Task: estimate the r2SCAN+rVV10 with HSE06 band edges result for an As-site vacancy in InAsS$_{3}$ in Cmc2$_{1}$ (remark: further charges may be stable).
Answer: transition level above valence band (+1/-3) 0.51 eV and transition level below conduction band (+1/-3) 0.99 eV